Simulation summary

Au3PS4 in Pmn21 / DFT-HSE06 / volume of the unit cell: 412.1 Å³ / number of formula units Z: 2
Na8(O2)(PO4)2 in C2 / DFT-PBEsol / volume of the conventional unit cell: 542.0 Å³ / number of atoms in the cell: 40 / volume per atom: 13.55 Å³
monoclinic Zr18O4N17 in C2/m / DFT-r2SCAN / volume of the conventional unit cell (Z = 2): 950.8 Å³
orthorhombic HfZr2NbN4 in Pmmm / SevenNet-l3i5 (machine-learned potential) / cell volume (8 atoms): 94.75 Å³
hexagonal LaAg3Zn2 in P6/mmm / DFT-r2SCAN / unit cell volume: 119.8 Å³ / number of atoms in the cell: 6
Zr2O in P-3m1 / MACE-MPA-0 (machine-learned potential) / unit-cell volume (Z = 1): 48.17 Å³
monoclinic SnGe12Pb3 in Pm / PET-OMat-S (machine-learned potential) / unit cell volume (Z = 1): 449.4 Å³ / volume per atom: 28.09 Å³
monoclinic SnGeSi4N8 in Pm / GFN1-xTB (tight binding) / volume of the conventional unit cell: 166.1 Å³ / number of formula units Z: 1